First-principles data

1. BiGaTe in Cm: r²SCAN and r²SCAN+rVV10 (remark: signs depend on the cell's orientation) Pockels coefficient (r53) 1.33 pm/V, Pockels coefficient (r42) 1.30 pm/V, Pockels coefficient (r21) -0.82 pm/V, Pockels coefficient (r33) 0.32 pm/V
2. Bi₃InS₆ in R3m: r²SCAN and r²SCAN+rVV10 (remark: signs depend on the cell's orientation) Pockels coefficient (r33) -1.70 pm/V, Pockels coefficient (r51) 0.86 pm/V, Pockels coefficient (r22) -0.71 pm/V, Pockels coefficient (r13) -0.01 pm/V
3. β-KBiP₂Se₆: r²SCAN and r²SCAN+rVV10 (remark: signs depend on the cell's orientation) Pockels coefficient (r22) -27.4 pm/V, Pockels coefficient (r12) -8.13 pm/V, Pockels coefficient (r61) -7.23 pm/V, Pockels coefficient (r52) 6.45 pm/V, Pockels coefficient (r41) 2.49 pm/V, Pockels coefficient (r43) 0.52 pm/V
4. ZnTiAs₂O₆ in Cm: r2SCAN (remark: signs depend on the cell's orientation) Pockels coefficient (r33) -7.62 pm/V, Pockels coefficient (r11) 4.17 pm/V, Pockels coefficient (r62) -2.17 pm/V, Pockels coefficient (r21) -1.01 pm/V, Pockels coefficient (r51) -0.98 pm/V, Pockels coefficient (r13) 0.29 pm/V
5. GeAsP in P2₁: r²SCAN and r²SCAN+rVV10 (remark: signs depend on the cell's orientation) Pockels coefficient (r52) 1.78 pm/V, Pockels coefficient (r41) 1.74 pm/V, Pockels coefficient (r63) 1.08 pm/V, Pockels coefficient (r32) -0.94 pm/V, Pockels coefficient (r12) -0.83 pm/V, Pockels coefficient (r61) -0.49 pm/V
6. ZnS in P3m1: r2SCAN (remark: signs depend on the cell's orientation) Pockels coefficient (r33) -2.06 pm/V, Pockels coefficient (r22) 1.11 pm/V, Pockels coefficient (r13) 1.00 pm/V, Pockels coefficient (r51) 1.00 pm/V
7. ScAlCO in P6₃mc: r2SCAN (remark: signs depend on the cell's orientation) Pockels coefficient (r33) 7.05 pm/V, Pockels coefficient (r51) -2.16 pm/V, Pockels coefficient (r13) -0.63 pm/V
8. AlPS₄ in I222: r²SCAN and r²SCAN+rVV10 (remark: signs depend on the cell's orientation) Pockels coefficient (r41) -1.43 pm/V, Pockels coefficient (r52) -0.95 pm/V, Pockels coefficient (r63) -0.93 pm/V
9. CaMgTi₂O₆ in R3: r2SCAN (remark: signs depend on the cell's orientation) Pockels coefficient (r33) 1.31 pm/V, Pockels coefficient (r11) 0.76 pm/V, Pockels coefficient (r13) -0.66 pm/V, Pockels coefficient (r51) 0.63 pm/V, Pockels coefficient (r41) 0.43 pm/V, Pockels coefficient (r22) 0.22 pm/V
10. half-Heusler LiZnAs in F-43m: r2SCAN (remark: signs depend on the cell's orientation) Pockels coefficient (r41) 5.63 pm/V
11. Hf₃SiO₈ in P4̄3m: r2SCAN (remark: signs depend on the cell's orientation) Pockels coefficient (r41) 1.77 pm/V
12. HfZrO4 in P-4m2: r2SCAN (remark: signs depend on the cell's orientation) Pockels coefficient (r51) -0.81 pm/V, Pockels coefficient (r13) -0.63 pm/V